Ca₂Au₃Zn₂ (space group C2/m); r2SCAN; unit-cell volume (14 atoms): 287.4 Å³
Ga₄SSe₃Te₂ (space group R3m); rVV10; volume of the unit cell (hexagonal axes): 726.3 Å³; number of formula units Z: 3
B1 scandium(III) nitride; revPBE; cell volume: 93.36 Å³; number of atoms in the cell: 8; volume per atom: 11.67 Å³
Cu₁₆Zn₈InSn₇Te₇Se₂₄Cl (space group Cm); HSEsol; cell volume V (128 atoms): 3068 Å³; volume per atom: 23.97 Å³
alpha-CdSO4 (space group Pmn21); HSE06; unit cell volume: 151.3 Å³; number of formula units Z: 2; volume per atom: 12.61 Å³
SbTeSe₄ (space group P2/m); rev-vdW-DF2; cell volume: 161.2 Å³; number of atoms in the cell: 6
BiZrNbO₆ (space group P3̄1c); r2SCAN; volume of the conventional unit cell (18 atoms): 248.4 Å³; volume per atom: 13.80 Å³
HgAt (space group F4̄3m); PET-MAD-S 1.6 (machine-learned potential); volume of the conventional unit cell: 383.0 Å³; number of formula units Z: 4
Ca₂AgSb (space group Fm3̄m); r2SCAN+rVV10; unit cell volume: 417.9 Å³; number of atoms in the cell: 16; volume per atom: 26.12 Å³
Co₃Pd₂Pt₃ (space group P3m1); MACE-MPA-0 (machine-learned potential); volume of the unit cell: 113.4 Å³; number of atoms in the cell: 8
Y4CoPt3 (space group Pmm2); r2SCAN; conventional cell volume: 176.6 Å³; number of formula units Z: 1
PdGeTe (space group F-43m); r2SCAN; cell volume V (Z = 4): 265.1 Å³; volume per atom: 22.09 Å³